Simulation summary

Calculations on TeSeO6 (R-3) with r²SCAN yield a cell volume V (hexagonal axes) of 250.7 Å³ and a number of atoms in the cell of 24. With r²SCAN, we obtain for W2FeB2 (P4/mbm) a unit-cell volume of 105.2 Å³, a number of formula units Z of 2 and a volume per atom of 10.52 Å³.